Q: What does r2SCAN+D3(BJ) give for Ga3InSe4 (P2/m)?
A: The unit-cell volume is 413.8 Å³ and the number of formula units Z is 2.

Q: What does DFT-LDA give for SiGe (P-6m2)?
A: The unit cell volume (8 atoms) is 164.9 Å³.